crystal; space group; case; functional; result
Y3Pt4In2; C2/m; -; DFT (r2SCAN); "elastic constant (C44) 44.7 GPa; elastic constant (C55) 39.9 GPa; elastic constant (C66) 42.4 GPa; elastic constant (C15) 10.9 GPa; elastic constant (C25) 14.3 GPa; elastic constant (C35) 9.4 GPa"
V2HgCl4; C2/m, monoclinic; -; r²SCAN+U+rVV10; electron effective mass 4.60 m_e
HfCo2Ge; Fm-3m, cubic; -; DFT (r2SCAN); "sizes of spin moments (with spin-orbit coupling, Co) 1.19 μB; net spin moment (with spin-orbit coupling) 2.00 μB per formula unit"
Sn2AgCa2; P4/mbm, tetragonal; -; DFT (r2SCAN); "interband ε2 (0.5 eV) 42; interband ε2 (0.75 eV) 29; interband ε2 (1 eV) 14; interband ε2 (1.25 eV) 16; interband ε2 (1.5 eV) 18; interband ε2 (2 eV) 20"
WTa2Hf3N6; P3m1, trigonal; +1.5% axial strain in the [11-20] direction; DFT (r2SCAN); "density of states within about 0.4 eV of the Fermi level 0.317 states/eV per atom; energy relative to the unstrained cell 3.288 meV/atom; uniaxial stress, positive in tension 6.894 GPa"
Au2SbAsTe2; P2_1/c, monoclinic; temperature: 300; r²SCAN+rVV10; lattice thermal conductivity along c at 300 K by the Boltzmann equation in r2SCAN 3.02 W/(m K)
YPb2RbF8; Pmmm, orthorhombic; -; DFT (r2SCAN); volume 16.9 Å³/atom
ordered In0.75Al0.25Sb; R3m, rhombohedral; -; DFT (PBEsol); "lowest optical phonon at the zone centre (negative if imaginary) 28.13 cm⁻¹; mean lattice thermal conductivity at 300 K 9.235 W/(m K); lattice thermal conductivity across the c axis at 300 K 10.28 W/(m K); mean lattice thermal conductivity at 300 K with a single isotope of each element 9.293 W/(m K)"